the (111) AlCu₇ surface (space group Fm3̄m) was studied in PET-MAD, where its adsorption energy of intact H₂S from a machine-learned potential, with geometries optimized by the same potential equals -0.50 eV.